Calculated properties

1. rock-salt NaBr (Fm-3m): WC cell volume 211.3 Å³, number of formula units Z 4
2. monoclinic Mg2ZnN2 (C2/m): PBEsol unit-cell volume (20 atoms) 263.8 Å³
3. chalcopyrite ZnGeAs2 (I-42d): PET-OMAD-S (machine-learned potential) volume of the unit cell 358.9 Å³, number of atoms in the cell 16
4. cubic Pd3Bi2S2 (I213): r2SCAN volume of the conventional unit cell (28 atoms) 590.2 Å³
5. monoclinic Nb2W3Mo6 (C2/m): PBEsol unit-cell volume 346.4 Å³, number of atoms in the cell 22
6. cubic Nb3Ir (Pm-3n): rVV10 conventional cell volume (Z = 2) 141.0 Å³
7. orthorhombic Ca2PN3 (Cmce): r2SCAN unit-cell volume (Z = 8) 601.2 Å³, volume per atom 12.53 Å³
8. orthorhombic Ga3AsSb2 (Imm2): PET-MAD-S 1.6 (machine-learned potential) unit-cell volume (Z = 2) 320.9 Å³